rSCAN run on monoclinic GaInO3 (C2/m) finished: unit-cell volume (20 atoms) = 230.8 Å³, volume per atom = 11.54 Å³
PBEsol run on 1T-RhTe2 finished: cell volume V = 70.11 Å³, number of atoms in the cell = 3
HSE06 run on rock-salt YN finished: cell volume V = 116.0 Å³, number of atoms in the cell = 8
GFN1-xTB (tight binding) run on orthorhombic Ga3InAs4 (Amm2) finished: cell volume V (16 atoms) = 389.4 Å³, volume per atom = 24.34 Å³
SevenNet-0 (machine-learned potential) run on cubic TiZrBa2O6 (Fm-3m) finished: unit cell volume = 567.6 Å³, number of atoms in the cell = 40
PBEsol run on trigonal MgPbSSe (P3m1) finished: unit cell volume = 367.3 Å³, number of atoms in the cell = 12
PBE+D3 run on Cu2Mg Laves phase finished: unit-cell volume (Z = 8) = 330.0 Å³
r2SCAN+U run on orthorhombic VMnO4 (Imma) finished: volume of the conventional unit cell (Z = 4) = 253.2 Å³
PBEsol run on ZnCdHg10Te12 (P1) finished: unit cell volume = 710.2 Å³, number of formula units Z = 1
r2SCAN run on Ca4P6N12S (I-43m) finished: unit cell volume (46 atoms) = 650.0 Å³
r2SCAN run on ZnSb2O4 (P42/mbc) finished: conventional cell volume (Z = 4) = 435.7 Å³, volume per atom = 15.56 Å³
HSE06 run on BaZnOS (Pca21) finished: volume of the conventional unit cell (Z = 4) = 344.3 Å³, volume per atom = 21.52 Å³